Simulation summary

Compound, Symmetry, Theory, Remark, Result
orthorhombic strontium platinum phosphide (SrPt5P3), "Cmcm, #63", DFT (r2SCAN), -, net magnetic moment 0.00 μB/formula unit
alpha-O5PTa, -, DFT (r2SCAN), -, magnetic moment per formula unit 0.00 μB
tetragonal tantalum molybdenum oxide (TaMoO4), "P-421m, #113", r2SCAN+U, -, total spin moment per formula unit 0.00 μB
tetragonal intermetallic CoPt2Ni, "I4/mmm, #139", hybrid DFT (HSE06), "doubtful: the cells may be in different spin or electronic states, so their differences needn't come from the stated change", total magnetic moment 4.14 μB/formula unit
tetragonal BiKO12Sr2Ti4, "P4mm, #99", DFT (r2SCAN), -, net moment 0.00 μB/formula unit
monoclinic barium silver sulfide (Ba3Ag2S4), "C2/m, #12", DFT (r2SCAN), -, magnetic moment 0.00 μB per formula unit
orthorhombic intermetallic YMgAl, "Imma, #74", DFT (r2SCAN), -, magnetic moment per formula unit 0.00 μB
cubic barium zinc hafnium oxide (Ba7Zn6Hf4O21), "F-43m, #216", DFT (r2SCAN), -, net magnetic moment 0.00 μB per formula unit
tetragonal manganese copper selenide (MnCuSe2), "P-4m2, #115", r2SCAN+rVV10, -, net moment 4.0 μB/formula unit
tetragonal cobalt iridium phosphide (Co5Ir3P4), "P-42m, #111", DFT (PBE), -, total spin moment 0.00 μB per formula unit
trigonal Ge2SbSe5V, "P3m1, #156", optB88-vdW, another spin order may be lower, net moment 2.00 μB/formula unit
double perovskite AlO6Sr2Ta, -, DFT (r2SCAN), -, net magnetic moment 0.00 μB/formula unit